Within r2SCAN meta-GGA, Sc$_8$MnFeAl$_6$ (I4/mmm, no. 139) is found to have a volume of the conventional unit cell of 606.5 Å³ and a number of formula units Z of 2.

Within r2SCAN meta-GGA, PbSnS$_3$ (Cmce, no. 64) is found to have a unit cell volume (40 atoms) of 1172 Å³.

lithium antimonide (Fm$\bar{3}$m, no. 225) was studied in RPBE, where its unit cell volume equals 293.8 Å³ and its number of formula units Z equals 4.

Within r2SCAN+rVV10, C$_8$H$_8$Br$_2$O$_2$ (P2$_1$/c, no. 14) is found to have a cell volume (40 atoms) of 455.2 Å³.

Within r2SCAN+rVV10, Ba$_2$CuO$_2$Br (R$\bar{3}$m, no. 166) is found to have a unit cell volume (hexagonal axes) of 462.1 Å³ and a number of atoms in the cell of 18.

niobium gallium carbide MAX phase (P6$_3$/mmc, no. 194) was studied in r2SCAN+rVV10, where its unit cell volume (Z = 2) equals 114.8 Å³ and its volume per atom equals 14.35 Å³.

Within GGA-PBEsol, TiNbRu2 (Fm-3m) is found to have a conventional cell volume of 236.8 Å³, a number of atoms in the cell of 16 and a volume per atom of 14.80 Å³.

Within SevenNet-l3i5 (machine-learned potential), Zr$_2$O (P$\bar{3}$m1, no. 164) (remark: doubtful: it relaxed to a cell whose proportions differ from the given one's by over 8%) is found to have a cell volume V of 47.48 Å³, a number of atoms in the cell of 3 and a volume per atom of 15.83 Å³.